Calculated properties

Sn12ScCa3 (P4/mmm, tetragonal) was studied in r²SCAN, where its formation energy relative to the convex hull equals 71 meV per atom, its cohesive energy Ec equals 3.41 eV atom⁻¹, its density of states at the Fermi level equals 0.32 per eV per atom, its bare Sommerfeld coefficient equals 12.2 mJ/(mol K²), its ρ equals 6.35 g/cm³ and its energy of formation including the spin-orbit interaction equals -0.323 eV atom⁻¹.
Within r2SCAN+rVV10, a-Si:H (91 at.% Si and 9 at.% H, ρ = 2.364 g/cm³) (remark: a learned potential made the glass) is found to have a lattice vibrational entropy at 300 K of 2.33 k_B per atom and an E_ZPE of 72.5 meV per atom.
As measured, Ti2O (hexagonal, P-3m1) has a density of 5 g/cm³ (X-ray density). Ti2O (Cmcm) was studied in r²SCAN, where its formation energy relative to the convex hull equals 49 meV per atom, its cohesive energy Ec equals 6.01 eV atom⁻¹, its density of states at the Fermi level equals 0.34 per eV per atom, its bare Sommerfeld coefficient equals 2.40 mJ/(mol K²) and its ρ equals 5.16 g/cm³.
Os3UB2 (P6/mmm, hexagonal) was studied in r²SCAN, where its formation energy relative to the convex hull equals 0.0 meV per atom, its cohesive energy Ec equals 7.44 eV atom⁻¹, its density of states at the Fermi level equals 0.40 per eV per atom, its bare Sommerfeld coefficient equals 5.64 mJ/(mol K²), its ρ equals 17.45 g/cm³ and its energy of formation including the spin-orbit interaction equals -0.421 eV atom⁻¹.
AgSn2Se3 (Immm) was studied in r²SCAN, where its formation energy relative to the convex hull equals 24 meV per atom, its cohesive energy Ec equals 3.18 eV atom⁻¹, its density of states at the Fermi level equals 0.35 per eV per atom, its bare Sommerfeld coefficient equals 4.92 mJ/(mol K²), its ρ equals 6.60 g/cm³ and its energy of formation including the spin-orbit interaction equals -0.344 eV atom⁻¹.
alpha-LiSiON was studied in r²SCAN, where its isochoric molar heat capacity at 50 K equals 2.4 J/(mol K), its isochoric molar heat capacity at 100 K equals 14.4 J/(mol K), its isochoric molar heat capacity at 200 K equals 42.0 J/(mol K), its isochoric molar heat capacity at 298 K equals 60.8 J/(mol K), its isochoric molar heat capacity at 600 K equals 85.6 J/(mol K) and its isochoric molar heat capacity at 1000 K equals 94.0 J/(mol K).
Within a learned potential, quasi-harmonic to first order, at constant pressure, without any electrons' part, on a structure that the potential relaxed and DFT didn't, CoNi3O4 (I4/mmm, tetragonal) is found to have a constant-pressure heat capacity at 300 K from a machine-learning potential of 165.6 J/(mol K).
AlAsO4 (P2/c, monoclinic) was studied in harmonic phonons in HSE06 (as a correction to r2SCAN's), where its vibrational contribution to the entropy at T = 298 K at the HSE06 level equals 66.0 J/(mol K), its harmonic vibrational specific heat Cv at T = 298 K calculated with HSE06 equals 94.2 J/(mol K), its upper edge divided by lower edge of the lowest-frequency gap in the HSE06 phonon spectrum (set to 1 without a gap) equals 1, its ω_max(Γ) (HSE06, no LO-TO splitting) equals 860 1/cm, its wavenumber of the largest imaginary mode at the HSE06 level (written as negative, 0 if absent) equals 0 1/cm and its lowest zone-center optical phonon frequency (HSE06, imaginary shown as negative) equals 236 1/cm.
Within r²SCAN, Mn5Se8 (F-43m, cubic) is found to have a formation energy relative to the convex hull of 23 meV per atom, a cohesive energy Ec of 3.53 eV atom⁻¹, a density of states at the Fermi level of 0.39 per eV per atom, a bare Sommerfeld coefficient of 12.0 mJ/(mol K²) and a ρ of 5.18 g/cm³.
Within r²SCAN, In4NiSr (Cmcm, orthorhombic) is found to have an isochoric molar heat capacity at 50 K of 75.6 J/(mol K), an isochoric molar heat capacity at 100 K of 120.6 J/(mol K), an isochoric molar heat capacity at 200 K of 141.0 J/(mol K), an isochoric molar heat capacity at 298 K of 145.8 J/(mol K), an isochoric molar heat capacity at 600 K of 148.8 J/(mol K) and an isochoric molar heat capacity at 1000 K of 149.4 J/(mol K).
Within r²SCAN, Al4PdLa2Ge2 (I4/mmm, tetragonal) is found to have a formation energy relative to the convex hull of 36 meV per atom, a cohesive energy Ec of 4.52 eV atom⁻¹, a density of states at the Fermi level of 0.46 per eV per atom, a bare Sommerfeld coefficient of 9.72 mJ/(mol K²) and a ρ of 5.59 g/cm³.
Within r²SCAN, Sc5YN6 (C2/m, monoclinic) is found to have an isochoric molar heat capacity at 50 K of 13 J/(mol K), an isochoric molar heat capacity at 100 K of 73 J/(mol K), an isochoric molar heat capacity at 200 K of 179 J/(mol K), an isochoric molar heat capacity at 298 K of 230 J/(mol K), an isochoric molar heat capacity at 600 K of 280 J/(mol K) and an isochoric molar heat capacity at 1000 K of 292 J/(mol K).
Within r²SCAN, Ag2MgY (P6_3/mmc, hexagonal) is found to have a formation energy relative to the convex hull of 8 meV per atom, a cohesive energy Ec of 3.18 eV atom⁻¹, a density of states at the Fermi level of 0.77 per eV per atom, a bare Sommerfeld coefficient of 7.28 mJ/(mol K²) and a ρ of 6.28 g/cm³.
MnTiB4 (P6/mmm, hexagonal) was studied in r²SCAN, where its formation energy relative to the convex hull equals 2 meV per atom, its cohesive energy Ec equals 6.17 eV atom⁻¹, its density of states at the Fermi level equals 0.13 per eV per atom, its bare Sommerfeld coefficient equals 1.80 mJ/(mol K²) and its ρ equals 4.96 g/cm³.
Au4Hf (I4/m, tetragonal) was studied in r²SCAN, where its formation energy relative to the convex hull equals 11 meV per atom, its cohesive energy Ec equals 4.43 eV atom⁻¹, its density of states at the Fermi level equals 0.23 per eV per atom, its bare Sommerfeld coefficient equals 2.70 mJ/(mol K²), its ρ equals 18.01 g/cm³ and its energy of formation including the spin-orbit interaction equals -0.445 eV atom⁻¹.
Within r²SCAN, Mo6Nb5Zr (Immm, orthorhombic) is found to have a formation energy relative to the convex hull of 43 meV per atom, a cohesive energy Ec of 6.05 eV atom⁻¹, a density of states at the Fermi level of 0.67 per eV per atom, a bare Sommerfeld coefficient of 19.1 mJ/(mol K²) and a ρ of 9.24 g/cm³.
GaZnHf2 (Amm2, orthorhombic) was studied in r²SCAN, where its formation energy relative to the convex hull equals 37 meV per atom, its cohesive energy Ec equals 4.66 eV atom⁻¹, its density of states at the Fermi level equals 0.61 per eV per atom, its bare Sommerfeld coefficient equals 5.72 mJ/(mol K²), its ρ equals 11.23 g/cm³ and its energy of formation including the spin-orbit interaction equals -0.403 eV atom⁻¹.
Within r2SCAN+rVV10, In4IrS2 (C2/m, monoclinic) is found to have a formation energy relative to the convex hull of 67 meV per atom, a cohesive energy Ec of 3.92 eV atom⁻¹, a density of states at the Fermi level of 0.15 per eV per atom, a bare Sommerfeld coefficient of 2.45 mJ/(mol K²), a ρ of 7.16 g/cm³ and an energy of formation including the spin-orbit interaction of -0.440 eV atom⁻¹.
BaAl2Te4 (P4/nbm) was studied in r2SCAN+rVV10, where its vibrational entropy at 50 K equals 54.6 J/(mol K), its vibrational entropy at 100 K equals 126.0 J/(mol K), its vibrational entropy at 200 K equals 222.6 J/(mol K), its vibrational entropy at 298 K equals 286.3 J/(mol K), its vibrational entropy at 600 K equals 404.6 J/(mol K) and its vibrational entropy at 1000 K equals 492.8 J/(mol K).
Within PET-OMat, harmonic, on a structure that the potential relaxed and DFT didn't, ScV2Ge (Cmcm) is found to have a first phononic band gap edge ratio from a machine-learned interatomic potential (upper/lower, 1 when there is no gap) of 1, a vibrational zero-point energy calculated with a machine learning force field of 35.9 meV per atom and a vibrational entropy at 298 K from a machine-learning potential of 117.6 J/(mol K).
Within PBEsol+DMFT, CuAg3Cl8 (R-3m, rhombohedral) is found to have a Sommerfeld coefficient γ of 10.28 mJ/(mol K²).
In the lab, Al2Fe3Si3O12 (Ia-3d) shows a standard entropy of 342.6 J/(mol K) (almandine, 298 K, calorimetry). Within a learned potential, harmonic, on a structure that the potential relaxed and DFT didn't, almandine garnet Al2Fe3Si3O12 (element: Fe) is found to have a first phononic band gap edge ratio from a machine-learned interatomic potential (upper/lower, 1 when there is no gap) of 1.24, a vibrational zero-point energy calculated with a machine learning force field of 87.5 meV per atom, a vibrational entropy at 298 K from a machine-learning potential of 294 J/(mol K), a centroid of the Fe partial VDOS from a machine-learned force field (MLFF) of 166 1/cm and a MLIP-predicted per-axis RMS thermal displacement of Fe atoms at 298 K of 0.087 angstrom.
SnCr5Se8 (Cm, monoclinic) was studied in r²SCAN, where its vibrational entropy at 50 K equals 63 J/(mol K), its vibrational entropy at 100 K equals 178 J/(mol K), its vibrational entropy at 200 K equals 367 J/(mol K), its vibrational entropy at 298 K equals 494 J/(mol K), its vibrational entropy at 600 K equals 731 J/(mol K) and its vibrational entropy at 1000 K equals 909 J/(mol K).
BaSr4S5 (Immm) was studied in r2SCAN+rVV10, where its vibrational entropy at 50 K equals 34 J/(mol K), its vibrational entropy at 100 K equals 118 J/(mol K), its vibrational entropy at 200 K equals 256 J/(mol K), its vibrational entropy at 298 K equals 348 J/(mol K), its vibrational entropy at 600 K equals 517 J/(mol K) and its vibrational entropy at 1000 K equals 644 J/(mol K).
Within r²SCAN, Ni2Ta (Immm, orthorhombic) is found to have a lowest zone-center optical phonon frequency (negative if imaginary) of 175.2 1/cm, an isotropically averaged linear thermal expansion coefficient (TEC) at 300 K of 7.971 10⁻⁶/K, a mean Gruneisen parameter ⟨γ⟩ (300 K) of 1.812, a CP(T = 300 K) of 72.48 J/(mol K) and a S at 298.15 K of 99.63 J/(mol K).
Sc2AgAl3 (P-6m2) was studied in r²SCAN, where its formation energy relative to the convex hull equals 40 meV per atom, its cohesive energy Ec equals 4.05 eV atom⁻¹, its density of states at the Fermi level equals 0.59 per eV per atom, its bare Sommerfeld coefficient equals 8.28 mJ/(mol K²) and its ρ equals 4.18 g/cm³.
Sr2CuPdO4 (P4/mmm) was studied in r²SCAN, where its formation energy relative to the convex hull equals 39 meV per atom, its cohesive energy Ec equals 4.75 eV atom⁻¹, its density of states at the Fermi level equals 0.06 per eV per atom, its bare Sommerfeld coefficient equals 1.20 mJ/(mol K²) and its ρ equals 6.24 g/cm³.
Within r2SCAN+rVV10, ZnBeTe2 (Pmn21) is found to have an isochoric molar heat capacity at 50 K of 32.8 J/(mol K), an isochoric molar heat capacity at 100 K of 58.8 J/(mol K), an isochoric molar heat capacity at 200 K of 81.2 J/(mol K), an isochoric molar heat capacity at 298 K of 90.0 J/(mol K), an isochoric molar heat capacity at 600 K of 97.2 J/(mol K) and an isochoric molar heat capacity at 1000 K of 98.8 J/(mol K).
Within r2SCAN+rVV10, Ca3TeS2 (P-3m1, trigonal) is found to have an isochoric molar heat capacity at 50 K of 35.4 J/(mol K), an isochoric molar heat capacity at 100 K of 90.6 J/(mol K), an isochoric molar heat capacity at 200 K of 130.2 J/(mol K), an isochoric molar heat capacity at 298 K of 140.4 J/(mol K), an isochoric molar heat capacity at 600 K of 147.0 J/(mol K) and an isochoric molar heat capacity at 1000 K of 148.8 J/(mol K).
Zr11Os4 (Fm-3m) was studied in r²SCAN, where its vibrational entropy at 50 K equals 69 J/(mol K), its vibrational entropy at 100 K equals 210 J/(mol K), its vibrational entropy at 200 K equals 424 J/(mol K), its vibrational entropy at 298 K equals 566 J/(mol K), its vibrational entropy at 600 K equals 820 J/(mol K) and its vibrational entropy at 1000 K equals 1011 J/(mol K).
Within r²SCAN, RbNdW2O8 (C2/c) is found to have a vibrational entropy at 50 K of 25 J/(mol K), a vibrational entropy at 100 K of 79 J/(mol K), a vibrational entropy at 200 K of 182 J/(mol K), a vibrational entropy at 298 K of 265 J/(mol K), a vibrational entropy at 600 K of 443 J/(mol K) and a vibrational entropy at 1000 K of 588 J/(mol K).
Within r²SCAN, Nb4CP2 (P-62m, hexagonal) is found to have a formation energy relative to the convex hull of 3 meV per atom, a cohesive energy Ec of 6.65 eV atom⁻¹, a density of states at the Fermi level of 0.51 per eV per atom, a bare Sommerfeld coefficient of 8.47 mJ/(mol K²) and a ρ of 7.27 g/cm³.